DFT results

Q: What does hybrid DFT (HSE06) give for AgCoF4 (space group #14)?
A: The max abs(m) in Co atomic spheres is 3.13 μ_B and the max abs(m) in F atomic spheres is 0.15 μ_B.

Task: estimate the hybrid DFT (HSE06) result for weberite Na2NiCrF7.
Answer: max abs(m) in Cr atomic spheres 2.42 μ_B and max abs(m) in Ni atomic spheres 1.75 μ_B

Q: What does hybrid DFT (HSE06) give for CrIrF6 (space group #148)?
A: The max abs(m) in Cr atomic spheres is 2.44 μ_B.

Q: What does hybrid DFT (HSE06) give for Cu2NiO4 (space group C2/m)?
A: The max abs(m) in Ni atomic spheres is 1.67 μ_B.

Task: estimate the hybrid DFT (HSE06) result for ZnCo3O7 (space group #148).
Answer: max abs(m) in Co atomic spheres 0.95 μ_B

Q: What does hybrid DFT (HSE06) give for YZrS (space group #129)?
A: The max abs(m) in Zr atomic spheres is 0.37 μ_B.

Q: What does hybrid DFT (HSE06) give for BaLaCuO4 (space group #107)?
A: The max abs(m) in Cu atomic spheres is 0.94 μ_B and the max abs(m) in O atomic spheres is 0.27 μ_B.

Task: estimate the hybrid DFT (HSE06) result for Ni3OF5 (space group #4).
Answer: max abs(m) in Ni atomic spheres 1.80 μ_B and max abs(m) in O atomic spheres 0.82 μ_B

Q: What does hybrid DFT (HSE06) give for Cu2FeSbO6 (space group #1)?
A: The max abs(m) in Fe atomic spheres is 3.99 μ_B, the max abs(m) in Cu atomic spheres is 0.76 μ_B and the max abs(m) in O atomic spheres is 0.18 μ_B.

Q: What does hybrid DFT (HSE06) give for Ac2FeNpO8 (space group #2)?
A: The max abs(m) in Fe atomic spheres is 2.55 μ_B.

Q: What does hybrid DFT (HSE06) give for La3Cr2CmV2O12 (space group #25)?
A: The maximum magnitude of the sphere-integrated Cm moment is 6.56 μ_B, the max abs(m) in Cr atomic spheres is 2.38 μ_B and the max abs(m) in V atomic spheres is 1.46 μ_B.

Q: What does hybrid DFT (HSE06) give for Cs4NaU3O12 (space group #229)?
A: The max abs(m) in O atomic spheres is 0.14 μ_B.

Q: What does hybrid DFT (HSE06) give for Tl2IrBr2Cl4 (space group #12)?
A: The max abs(m) in Ir atomic spheres is 0.58 μ_B.

Q: What does hybrid DFT (HSE06) give for Ag2Cu(SeO3)2 (space group #12)?
A: The max abs(m) in Cu atomic spheres is 0.73 μ_B.

Q: What does hybrid DFT (HSE06) give for CsPbMnCl6 (space group #1)?
A: The max abs(m) in Mn atomic spheres is 3.70 μ_B.

Task: estimate the hybrid DFT (HSE06) result for CoV5(PO4)6 (space group P1).
Answer: max abs(m) in Co atomic spheres 2.61 μ_B and max abs(m) in V atomic spheres 2.18 μ_B

Task: estimate the hybrid DFT (HSE06) result for CsNiOs2O8 (space group #2).
Answer: max abs(m) in Ni atomic spheres 1.64 μ_B, max abs(m) in Os atomic spheres 0.49 μ_B and max abs(m) in O atomic spheres 0.14 μ_B